Simulation summary

With r2SCAN+rVV10, we obtain for C16H16S2 (space group P21/c) a NN C–H separation of 1.08 angstrom, a d_NN(C–C) of 1.36 angstrom and a NN C–S separation of 1.77 angstrom.
With r2SCAN meta-GGA, we obtain for NbMnAs (space group P-62m) a NN Mn–As separation of 2.46 angstrom and a NN Nb–As separation of 2.69 angstrom.
With r2SCAN meta-GGA, we obtain for FeGa4Rh5 (space group P4/mmm, tetragonal) a NN Rh–Ga separation of 2.57 angstrom and a NN Fe–Rh separation of 2.60 angstrom.
With r2SCAN+U, we obtain for Ba2O6WYb (space group P-1, triclinic) a NN W–O separation of 1.95 angstrom, a NN Yb–O separation of 2.23 angstrom and a NN Ba–O separation of 2.90 angstrom.
Calculations on Ca2PaSe6Tl3 (space group C2/m, monoclinic) with r2SCAN+rVV10 yield a NN Pa–Se separation of 2.78 angstrom, a NN Ca–Se separation of 2.95 angstrom and a NN Tl–Se separation of 3.25 angstrom.
Calculations on CaIn6Rh (space group P4/mmm, tetragonal) with r2SCAN meta-GGA yield a d_NN(In–In) of 2.74 angstrom, a NN Rh–In separation of 2.74 angstrom and a NN Ca–In separation of 3.50 angstrom.
Calculations on FePd6Ag3 (space group P21/m) with r2SCAN meta-GGA yield a NN Fe–Pd separation of 2.60 angstrom, a d_NN(Pd–Pd) of 2.68 angstrom and a NN Pd–Ag separation of 2.77 angstrom.
With r2SCAN meta-GGA, we obtain for CoS3TiTl (space group P21/m, monoclinic) a NN Co–S separation of 2.23 angstrom, a NN Ti–S separation of 2.39 angstrom and a NN Tl–S separation of 3.02 angstrom.
Calculations on AsNi6 (space group P4/mmm, tetragonal) with r2SCAN meta-GGA yield a NN Ni–As separation of 2.35 angstrom and a d_NN(Ni–Ni) of 2.47 angstrom.
With r2SCAN meta-GGA, we obtain for Au2F8La (space group I422, tetragonal) a NN Au–F separation of 2.02 angstrom and a NN La–F separation of 2.43 angstrom.
Calculations on AgHfKTe3 (space group P21/m, monoclinic) with r2SCAN+rVV10 yield a NN Ag–Te separation of 2.77 angstrom, a NN Hf–Te separation of 2.82 angstrom and a NN K–Te separation of 3.49 angstrom.
Calculations on Nb2WMo8 (space group C2/m) with r2SCAN meta-GGA yield a d_NN(Mo–Mo) of 2.70 angstrom, a NN W–Mo separation of 2.72 angstrom and a NN Nb–Mo separation of 2.74 angstrom.
Calculations on Na16Ba6N (space group Im-3m) with r2SCAN meta-GGA yield a NN Ba–N separation of 2.82 angstrom and a d_NN(Na–Na) of 3.55 angstrom.
With r2SCAN meta-GGA, we obtain for Ag3MgZn8 (space group P3m1, trigonal) a d_NN(Zn–Zn) of 2.47 angstrom, a NN Ag–Zn separation of 2.92 angstrom and a NN Mg–Zn separation of 2.95 angstrom.
Calculations on F2MgMnO8P2V (space group P-1, triclinic) with r2SCAN meta-GGA yield a NN P–O separation of 1.51 angstrom, a NN V–O separation of 1.93 angstrom, a NN Mn–O separation of 1.96 angstrom and a NN Mg–F separation of 1.99 angstrom.
Calculations on Ag5In3Mg2 (space group C2/m, monoclinic) with r2SCAN meta-GGA yield a d_NN(Ag–Ag) of 2.76 angstrom, a NN Ag–In separation of 2.76 angstrom and a NN Mg–Ag separation of 2.90 angstrom.